DFT results

Br3 Mo1 O1 (P21/c) | r2SCAN+U+rVV10 | distance to the convex hull: 17 meV per atom | D_calc: 4.59 g/cm3
chalcopyrite MgSiAs2 (I-42d), vacant Si site | HSE06 | (+2/+1) defect level above the top of the valence band: 0.53 eV | (+2/+1) defect level below the bottom of the conduction band: 1.28 eV | (+1/0) defect level above the top of the valence band: 0.62 eV | (+1/0) defect level below the bottom of the conduction band: 1.19 eV
Al1 B2 Ga1 O7 Sr1 (R3), (0001)-plane biaxial strain: -1.5% | HSE06 | theoretical bandgap energy: 6.12 eV
Co1 In3 La3 Sn2 (P-62m) | r2SCAN | shear modulus G: 39.8 GPa | elastic modulus: 98.0 GPa | negative ratio of transverse to axial strain: 0.23 | D_calc: 7.30 g/cm3 | bulk modulus: 60.4 GPa | universal anisotropy index (5G_V/G_R + K_V/K_R − 6): 0.34
K2 O3 Zr1 (Pnma) | a fit to the RPA's screening (on r2SCAN's bands) | inverse screening length: 1.35 Å⁻¹
SrMg3Rh (P21/m) | r2SCAN | unscreened Drude ħω_p: 3.99 eV | minimum Drude plasma frequency over polarization directions: 3.57 eV | energy of the lowest-lying plasmon: 8.59 eV | plasmonic quality factor −ε_1/ε_2 at 633 nm: 0.92 | absorptance averaged over the solar spectrum in the opaque limit: 31 % | daylight transmittance of a 10 nm film: 37 %
Ag2 Cd1 Se4 Si1 (I-42m) | LDA | wavenumber of the lowest-lying optical phonon at the Brillouin zone centre (negative if imaginary): 27.45 1/cm
Cl6 Cs1 Li1 Sb1 (P312) | HSE06 | size of the largest magnetic moment inside any antimony atomic sphere: 0.19 Bohr magnetons | size of the largest magnetic moment inside any chlorine atomic sphere: 0.11 Bohr magnetons
Al2 Ge1 O6 Sr1 (C2/c), at T = 300 K | r2SCAN | median group velocity of heat-carrying phonons along the direction of highest thermal conductivity: 2.5 km/s | median heat-carrier lifetime in the most thermally conductive direction: 4.0 ps
Nb4 Rh1 S8 (P63/mmc) | r2SCAN | wavelength of the reflectance dip: 580 nm | minimum reflectance of the dip: 31 %
Ba3PbV4O14 (P-1) | r2SCAN | distance to the convex hull: 0.0 meV per atom | cohesive energy per atom: 5.91 eV/atom | D_calc: 4.91 g/cm3 | formation energy with SOC: -2.827 eV/atom
HfTaGa (Ima2) | LDA | theoretical bandgap energy: 0.00 eV